r²SCAN predicts that monoclinic Na3InZrSiO12P2 (Cc, #9) has a cell volume V (80 atoms) of 1087 Å³.
GGA-PBE gives R-niobia (C2/m, #12) a unit cell volume of 201.6 Å³ and a number of atoms in the cell of 14.
rev-vdW-DF2 gives ZrTa2W3 (P4/mmm) a cell volume of 104.2 Å³ and a number of atoms in the cell of 6.
PET-OMat-S (machine-learned potential) gives orthorhombic TlNb5 (Cmmm, #65) a volume of the unit cell of 227.7 Å³, a number of formula units Z of 2 and a volume per atom of 18.97 Å³.